Calculated properties

* SiAsS3 (space group C2/m): r2SCAN+rVV10 conventional cell volume (Z = 4) 446.0 Å³
* C9H3N3 (space group C2/c, no. 15): r2SCAN+rVV10 conventional cell volume (60 atoms) 764.4 Å³